DFT results

Q: What does r2SCAN+rVV10 give for orthorhombic LaSc4Te6 (No. 63)?
A: The volume per atom is 27.9 Å³/atom.